Calculated properties

r2SCAN with HSE06 band edges gives Mg on Sm's site in Sm2O2(CN2) (space group P-3m1) (remark: further charges may be stable) a ZPL energy for electron capture by the 0 charge state of 4.07 eV, a lattice relaxation energy for electron capture by the 0 charge state of 0.72 eV, an average vibrational quantum for electron capture by a centre of charge 0 of 60 meV, a lower-bound Huang-Rhys factor for capture of an electron by the defect with charge 0 of 12.0, a classical activation energy for non-radiative electron capture by a centre of charge 0 of 3.91 eV and a peak emission energy Eem for electron capture at charge 0 (if radiative) of 3.35 eV.
r2SCAN gives BN (space group F4̄3m) a harmonic mean of the directional hole effective masses of 0.502 mₑ.
a dielectric-dependent hybrid with spin–orbit coupling gives KTa0.75Sb0.25O3/YInO3 on SrTiO3(001) (remark: this method failed a lab check: barrier for electrons) a conduction band lineup (YInO₃ measured from KTa₀.₇₅Sb₀.₂₅O₃) of 1.324 eV.
r2SCAN predicts that δ-ZrH₂ (space group Fm3̄m) has an ωp of 3.25 eV, a √⟨v_F²⟩ of 2.59 ×10⁵ m/s and a product of electrical resistivity ρ and carrier mean free path λ of 13.5 ×10⁻¹⁶ Ω m².
r2SCAN gives Pr2ZnBi4 (space group P-4m2) a ħω_p (r²SCAN) of 4.88 eV, a line resistivity at 8 nm linewidth and 300 K (square cross-section, r2SCAN) of 38.5 micro-ohm cm, a Ziman resistivity ρe-ph at T = 77 K (r²SCAN) of 4.76 micro-ohm cm, a τ_Drude(300 K) of 9.4 fs, a temperature coefficient of the phonon-limited resistivity at room temperature in r2SCAN of 0.342 % per K and a maximum-to-minimum directional resistivity ratio from the r²SCAN functional of 4.31.
rVV10 gives C₁₇H₁₀N₅O₈Se₄ (space group P1̄) a bulk elastic modulus of 16 GPa.
r2SCAN+rVV10 predicts that La₆Ge₂BiTe₃ (space group C2/m) has a PDOS(EF) of lanthanum 5d orbitals per eV per atom of La of 0.36, a PDOS(EF) of lanthanum 4f orbitals per eV per atom of La of 0.042, a PDOS(EF) of germanium 4s orbitals per eV per atom of Ge of 0.001, a PDOS(EF) of germanium 4p orbitals per eV per atom of Ge of 0.081, a PDOS(EF) of bismuth 6s orbitals per eV per atom of Bi of 0.001 and a PDOS(EF) of bismuth 6p orbitals per eV per atom of Bi of 0.065.
TM gives β-TeO₃ (under biaxial strain of -2% in the (0001) plane) a strain energy of 5.242 meV per atom and a mean in-plane normal stress in the tension-positive convention of -3.437 GPa.
HSE06 predicts that a vacant oxygen site (VO) in high-temperature monoclinic BiPO₄ (Wyck. 4f, x/a = 0.17, y/b = 0.58, z/c = 0.21) (remark: further charges may be stable) has a transition level (+2/0) above Ev of 2.89 eV and a transition level (+2/0) below Ec of 2.40 eV.
r2SCAN+rVV10 gives trigonal CaZn₂P₂(0001) on top of trigonal HfS₂(0001) a work of separation of 0.34 J/m², a closest atomic contact across the interface of 2.72 angstrom and an interfacial dipole of -0.27 eV.
MS0 predicts that niobium vanadium bromide (NbVBr₆) (space group Fm3̄m) has a volume of 35.1 Å^3/atom.
r2SCAN predicts that indium gallium aluminum antimonide (In₂Ga₃AlSb₆) (space group P3m1) (remark: without LO-TO splitting) has a maximum zone-center phonon frequency (no LO-TO splitting) of 317 cm-1.
r2SCAN+D3(BJ) predicts that hafnium titanium tin selenide (HfTiSn₂Se₈) (space group P1̄) has a volumetric mass density of 5.956 g/cm^3, a nearest-neighbor distance averaged over all atoms of 2.628 angstrom, an a of 6.560 angstrom, a b of 7.454 angstrom, a c lattice constant of 7.569 angstrom and an average nearest-neighbor distance at the 6-coordinate Ti site of 2.594 angstrom.
r2SCAN+rVV10 predicts that Cs₂NbAtBr₅ (space group Fmm2) has a Vzz(Cs) of -2.51 ×10²¹ V/m², an asymmetry parameter of the electric field gradient at Cs of 0.26, a magnitude of e²qQ/h at the Cs site of 0.208 MHz, a highest Cs NQR frequency of 0.044 MHz, a Vzz(Nb) of 11.0 ×10²¹ V/m² and an asymmetry parameter of the electric field gradient at Nb of 0.10.
HSE06 gives ordered Hf₁.₅Zr₀.₅N (space group P3̄m1) a calculated band gap of 0.00 eV.
r2SCAN predicts that samarium rhodium germanide (Sm₃Rh₄Ge₁₃) (space group Pm3̄n) has an electron occupation of the 4p subshell per germanium atom of 2.5 and an EF-referenced center of mass of the occupied Ge 4p partial DOS of -3.44 eV.